Calculated properties

r2SCAN+rVV10, for the best-conducting or the mean polarisation gives NaHgSn (space group P63/mmc) an energy of the lowest plasmon for the best-conducting or the mean polarisation of 4.65 eV.